Simulation summary

LiBa4B3N6 (space group Im-3m) was studied in r²SCAN+SOC, where its unit cell volume (28 atoms) equals 485.1 Å³ and its volume per atom equals 17.33 Å³. Within r²SCAN+rVV10, ZrErSbO5 (space group C2/c) is found to have a cell volume (Z = 8) of 858.9 Å³. the Ni-Au-Cu-Sn compound Ni2Au3CuSn6 (space group P-31c) was studied in GGA-PBEsol, where its conventional cell volume equals 468.4 Å³ and its number of formula units Z equals 2. cobalt thallium fluoride (Co2TlF6) (space group P1) was studied in PBE+U, where its unit cell volume equals 260.5 Å³ and its number of formula units Z equals 2.